First-principles data

| compound | symmetry | system | functional | result |
|---|---|---|---|---|
| Ta4NbW4 | I4/mmm | (310) surface | DFT-r2SCAN | surface energy 3.29 J/m² |
| SrCaMgPAs | Cmc21, No. 36 | under 1.5 GPa | DFT-PBEsol | average volume per atom 24.4 A^3/atom |